rhombohedral Cd-Cu compound Cd6Cu (space group No. 148) / vdW-DF3-opt1 / unit cell volume (hexagonal axes): 411.7 Å³ / number of formula units Z: 3 / volume per atom: 19.60 Å³
TiV5 (space group P2/m) / r²SCAN / volume of the conventional unit cell (Z = 1): 83.31 Å³
rhombohedral CsGd3Cu2O6 (cesium gadolinium copper oxide) (space group No. 166) / r2SCAN+U+rVV10 / unit-cell volume (hexagonal axes): 607.3 Å³ / number of atoms in the cell: 36
gadolinium iron garnet (Gd3Fe5O12) / r²SCAN / unit cell volume (Z = 8): 1958 Å³ / volume per atom: 12.24 Å³
monoclinic Y-Pa-Co compound Y2PaCo2 (space group No. 15) / GGA-PBEsol / unit cell volume (Z = 4): 407.6 Å³
Ge3C (space group P21/m) / GGA-PBE / cell volume (Z = 2): 144.3 Å³ / volume per atom: 18.04 Å³
orthorhombic Sc-Zr-Al compound Sc2ZrAl3 (space group No. 74) / r²SCAN / unit cell volume: 462.7 Å³ / number of formula units Z: 4
BiMg2VO6 (space group Cmcm) / r²SCAN / cell volume V: 530.4 Å³ / number of atoms in the cell: 40 / volume per atom: 13.26 Å³
hexagonal Hf-Ta-Ga compound Hf3Ta2Ga3 (space group No. 193) / DFT-LDA / unit-cell volume: 279.3 Å³ / number of atoms in the cell: 16
tetragonal LaOF (space group No. 129) / HSE / unit-cell volume: 96.36 Å³ / number of formula units Z: 2
tetragonal Pb2CGe (space group No. 122) / GGA-PBEsol / cell volume (Z = 4): 386.4 Å³ / volume per atom: 24.15 Å³
rock-salt YSe (space group Fm-3m) / GGA-PBEsol / volume of the conventional unit cell (Z = 4): 184.4 Å³ / volume per atom: 23.04 Å³
tetragonal LaMoO4 (lanthanum molybdenum oxide) (space group No. 88) / HSE / conventional cell volume: 340.1 Å³ / number of atoms in the cell: 24
rhombohedral AgTaCl6 (silver tantalum chloride) (space group No. 148) / BEEF-vdW / unit-cell volume (hexagonal axes): 653.4 Å³ / number of formula units Z: 3
β-Y2Si2O7 (space group No. 12) / GGA-PBEsol / cell volume: 285.1 Å³ / number of formula units Z: 2 / volume per atom: 12.96 Å³
monoclinic CdMnSe2 (cadmium manganese selenide) (space group No. 8) / GGA-PBEsol / unit cell volume (8 atoms): 206.7 Å³